SnHgCu2SeS3 (Cm) by HSE06 with spin–orbit coupling → 600 K intrinsic carrier concentration 4.3e+16 cm^-3, 900 K intrinsic carrier concentration 6.8e+17 cm^-3
Sr3SiO (Imma) by r2SCAN with spin–orbit coupling (remark: The undoped crystal's own electrons and holes change the coefficient by 10 μV/K or more up to 10¹⁸ per cm³ at 600 K and up to 10¹⁹ at 900 K, and the second set's often at heavier doping and lower temperature too. Those values hang on the gap, and on giving electrons and holes the same relaxation time. r2SCAN usually makes a gap too narrow. HSE06 gives these bands a gap of 0.58 eV) → 300 K intrinsic carrier concentration 2.9e+15 cm^-3, 600 K intrinsic carrier concentration 4.7e+17 cm^-3, 900 K intrinsic carrier concentration 3.8e+18 cm^-3
wurtzite aluminum antimonide (P6_3mc) by HSE06 with spin–orbit coupling → 900 K intrinsic carrier concentration 1.2e+16 cm^-3
ordered Hg0.2Cd0.8S (R3m) by HSE06 with spin–orbit coupling → 900 K intrinsic carrier concentration 2.4e+15 cm^-3
GaInZnTe2Se2 (P1) by HSE06 with spin–orbit coupling → 900 K intrinsic carrier concentration 5e+14 cm^-3
BeCd3Te4 (P-43m) by r2SCAN with spin–orbit coupling → 900 K intrinsic carrier concentration 2.4e+15 cm^-3
InHgCuTe3 (Cm) by r2SCAN with spin–orbit coupling (remark: The undoped crystal's own electrons and holes change the coefficient by 10 μV/K or more up to 10¹⁹ per cm³ at 300 K, up to 10¹⁹ at 600 K and up to 10²⁰ at 900 K, and the second set's often at heavier doping and lower temperature too. Those values, of which some even have their sign reversed, hang on the gap, and on giving electrons and holes the same relaxation time. r2SCAN usually makes a gap too narrow. HSE06 gives these bands a gap of 0.34 eV) → 300 K intrinsic carrier concentration 6.5e+17 cm^-3, 600 K intrinsic carrier concentration 2.9e+18 cm^-3, 900 K intrinsic carrier concentration 8.1e+18 cm^-3
BaIrIn4 (Pmma) by HSE06 with spin–orbit coupling → 300 K intrinsic carrier concentration 3e+21 cm^-3, 600 K intrinsic carrier concentration 3e+21 cm^-3, 900 K intrinsic carrier concentration 3.1e+21 cm^-3